Simulation summary

K2SrP4O12 in I-4, interstitial Sr by DFT-HSE06 (remark: further charges may be stable) => (2+/+) CTL above the VBM 5.94 eV, (2+/+) CTL below the CBM 1.71 eV
fergusonite lutetium niobate in C2/c, #15, Lu-on-Nb antisite defect (Lu_Nb) by DFT-HSE06 (remark: further charges may be stable) => acceptor ionization energy (0/−) 0.71 eV, (0/−) CTL below the CBM 4.52 eV, (−/2−) CTL above the VBM 1.21 eV, (−/2−) CTL below the CBM 4.01 eV
sillimanite (Al2SiO5), Si self-interstitial (Si_i) by r²SCAN with HSE06 band edges => (3−/4−) CTL above the VBM 6.97 eV, (3−/4−) CTL below the CBM 0.10 eV
pyrite-type tin dioxide in Pa-3, #205, F-for-O substitution (F_O) by r²SCAN with HSE06 band edges => (+/0) CTL above the VBM 2.56 eV, donor ionization energy (+/0) 0.01 eV